Simulation summary

Task: estimate the HSE06 result for the (001) surface of Ge5Si11 (space group Cm) (ending in Ge over Ge and Ge, from the bulk band edges).
Answer: E_vac − E_CBM 3.69 eV

Task: estimate the an optimally tuned hybrid (PBE-based, with a spin-orbit correction) result for YRhW3O12 (space group R-3).
Answer: theoretical energy difference ΔE_g between the smallest direct and fundamental band gaps using the optimally tuned (OT) hybrid 0.02 eV

Task: estimate the r2SCAN+rVV10 shifted to the HSE06 gap result for C13H16O3 (space group P2_1).
Answer: RI (long-wavelength limit) 1.64, high-frequency dielectric constant 2.68, n(589 nm) 1.66, optical birefringence (λ → ∞) 0.036, refractive-index anisotropy at 589 nm 0.040 and Abbe number V_d 50

Q: What does r2SCAN give for Zn2Al3CrO8(01-12) surface (space group R-3m)?
A: The surface energy is 1.59 J m-2.

Task: estimate the r2SCAN result for BaSr3Co2Pd2N2 (space group Fmmm) (biaxially strained by -0.5% in the (010) plane).
Answer: lowest optical phonon frequency at Γ (imaginary shown as negative) -32.12 1/cm

Q: What does r2SCAN+rVV10 give for 121Sb Mössbauer spectroscopy of NaSbTeS (space group R3m)?
A: The Sb isomer shift δ (vs. InSb) is -7.84 mm/s, the e²qQ for Sb is -0.09 mm/s, the EFG tensor eigenvalue V_zz for Sb is 0.195 ×10²¹ V/m² and the η of the EFG at Sb is 0.00.

Q: What does r2SCAN+rVV10 with HSE06 band edges give for a tetragonal CoPt(001)/hexagonal ZnO(11-20) Schottky contact (remark: this method failed a lab check: a barrier's change between two metals on one substrate)?
A: The electron Schottky barrier is 0.20 eV and the hole Schottky barrier is 2.32 eV.

Task: estimate the G₀W₀@r2SCAN (with r2SCAN's spin-orbit coupling added) result for LiPbI3 (space group R-3).
Answer: theoretical G0W0+SOC direct band gap 3.50 eV and theoretical E_g,dir − E_g (G0W0+SOC) 0.10 eV

Q: What does MS1 give for YNi4Ge (space group Cmmm)?
A: The cell volume per atom is 13.6 Å³ per atom.

Task: estimate the r2SCAN+rVV10 result for AsS (space group C2/c).
Answer: theoretical direct band gap 1.753 eV

Task: estimate the HSE06 result for Pt2GeSi (space group Cm) (lattice parameters set to Sn2GeSi values).
Answer: theoretical VBM–CBM gap 0.00 eV

Task: estimate the r2SCAN result for Ca4YO(BO3)3 (space group Cm).
Answer: maximum Pockels coefficient r_max 2.26 pm/V, maximum n³r 12.0 pm/V and maximum n³r/ε with ε along the applied field 1.14 pm/V